DFT results

CsDyCdTe3 (Cmcm) was studied in r2SCAN+rVV10 (remark: 4f moments left out), where its total magnetic moment per formula unit equals 0.00 μB.
TaCoO4 (I41md) was studied in PBE+U, where its total magnetic moment per formula unit equals 0.00 μB.